{"compound": "MgHfN2", "space_group": "R-3m, rhombohedral", "system": "at 300 K", "method": "DFT (r2SCAN)", "frequency below which heat is carried in 100 nm grains (50%) [cm-1]": 137, "frequency below which heat is carried in 100 nm grains (90%) [cm-1]": 302}
{"compound": "CoB4O7", "space_group": "Cmcm", "system": "at 600 K", "method": "r2SCAN+U", "frequency below which heat is carried in 100 nm grains (50%) [cm-1]": 141, "frequency below which heat is carried in 100 nm grains (90%) [cm-1]": 638}
{"compound": "Ga2AlVO6", "space_group": "C2/c, monoclinic", "system": "at 600 K", "method": "r2SCAN+U", "frequency below which heat is carried in 100 nm grains (50%) [cm-1]": 97, "frequency below which heat is carried in 100 nm grains (90%) [cm-1]": 275}
{"compound": "Ba2Sr2Fe4O11", "space_group": "Cmmm, orthorhombic", "system": "at 600 K", "method": "r2SCAN+U", "frequency below which heat is carried in 100 nm grains (50%) [cm-1]": 77, "frequency below which heat is carried in 100 nm grains (90%) [cm-1]": 357}